Calculated properties

With r2SCAN, we obtain for Sc2RhGa (Fm-3m, #225) a net magnetic moment of 0.00 μB/formula unit. Calculations on BaMnIrO6 (Ima2, #46) with r2SCAN+U yield a net magnetic moment of 0.35 μB per formula unit. With r2SCAN, we obtain for LiMgCo4 (F-43m, #216) a magnetic moment per formula unit of 6.63 μB. With r2SCAN+U, we obtain for Cs2LiCr3F10 (P-1, #2) (remark: the magnetic order is undecided) a net magnetic moment of 11.00 μB/formula unit. With HSE06, we obtain for ScFeC2 (P4/nmm, #129) (remark: other calculations of this phase find no net moment) a magnetic moment of 2.36 μB/formula unit. Calculations on Sc2CoNi2Si (C2/m, #12) with r2SCAN yield a magnetic moment per formula unit of 0.00 μB. With PBEsol, we obtain for Ti2CrGa5 (P4/mmm, #123) a total magnetic moment of 0.00 μB per formula unit. Calculations on CrCo2In (Fm-3m) with r2SCAN+rVV10 (remark: other calculations of this phase find no net moment) yield a total spin moment of 3.44 μB/formula unit. With r2SCAN+rVV10, we obtain for hollandite titanium dioxide a magnetic moment per formula unit of 0.00 μB. Calculations on Ca8AuSn2 (C2/m) with r2SCAN yield a total spin moment of 1.00 μB per formula unit. With r2SCAN, we obtain for Gd(SeO3)F (P-1, #2) a total magnetic moment per formula unit of 7.00 μB. With r2SCANh, we obtain for La4Ti3O12 (R-3, #148) a M_tot per f.u. of 0.00 μ_B.